Simulation summary

PBE gives Cs3KF4 (space group Pm-3m) (remark: doubtful: the cell and its end members may not have kept one structure) an excess enthalpy over a mechanical mixture of Fm-3m CsF and Fm-3m KF of 31.86 meV atom⁻¹.